DFT results

When electron carriers in Ba2Sc2(B2O5)(BO3)2 [C2/c] is calculated with r2SCAN + SOC, the Seebeck coefficient S at T = 300 K and doping concentration 1e+18 cm⁻³ is -639 μV K⁻¹, the Seebeck coefficient S at T = 300 K and doping concentration 1e+19 cm⁻³ is -441 μV K⁻¹, the Seebeck coefficient S at T = 300 K and doping concentration 1e+20 cm⁻³ is -245 μV K⁻¹ and the Seebeck coefficient S at T = 300 K and doping concentration 1e+21 cm⁻³ is -52 μV K⁻¹.
We ran r2SCAN with HSE06 band edges on Se incorporated on the P sublattice in CdAsP [I212121] and found that its transition level ε(+1/0) measured from the VBM is 1.13 eV and its transition level ε(+1/0) measured down from the CBM is 0.02 eV.
When Ba3In2Ga3 [P63/mmc] is calculated with r2SCAN, the plasma energy is 2.20 eV, the root mean square (RMS) electron velocity on the Fermi surface is 3.74 ×10⁵ m/s, the electrical resistivity times electron MFP is 42.3 ×10⁻¹⁶ Ω m², the ħω_p,min is 1.79 eV, the ωp,max is 2.85 eV and the ρλ along the most favorable axis is 28.0 ×10⁻¹⁶ Ω m².
We ran optB88-vdW on SrHfO3 [Cmcm] (biaxial ε∥ = -1.5%, (001) plane) and found that its cell volume per atom is 13 Å³ per atom.
When SrFe2As2 [I4/mmm] is calculated with vdW-DF-cx, the formation energy is -0.6 eV/atom.
We ran HSE06 + SOC on electron carriers in Sc2SeS2 [Immm] and found that its peak relaxation-time-normalized power factor at 300 K with S at least 100 μV K⁻¹ in absolute value is 9.3 ×10¹⁰ W/(m K² s).
When BPH4 [Amm2] is calculated with G0W0@r2SCAN, before the exciton, the calculated G0W0 band gap without excitonic effects is 7.15 eV.
When BiCoS [P213] is calculated with r2SCAN, the electron density-of-states effective mass is 6.1 mₑ, the conduction band effective density of states Nc at 300 K is 3.8e+20 cm^-3, the gap to the next-higher conduction band is 0.00 eV, the hole effective mass is 0.56 mₑ, the mdh* is 2.8 mₑ and the effective density of states for holes at T = 300 K is 1.2e+20 cm^-3.
We ran PBEsol on K2SCl6 [C2/m] (remark: without LO-TO splitting) and found that its top zone-centre optical mode is 359 1/cm.
We ran HSE06 on Pb substituting for Sn in CaSnP2O8 [C2/m] (1 in 4) and found that its calculated largest gap near EF is 4.022 eV and its calculated HOMO-LUMO energy gap ΔEHL is 4.022 eV.
When Y3ScSb2 [Immm] is calculated with r2SCAN+rVV10, the position of the reflectivity dip is 580 nm and the R_min at the reflectivity dip is 33 %.
When Y6Te5Se [C2/m] is calculated with r2SCAN+rVV10, the 450 nm reflectance is 15 %, the 550 nm reflectance is 29 %, the 633 nm reflectance is 46 % and the 650 nm reflectance is 49 %.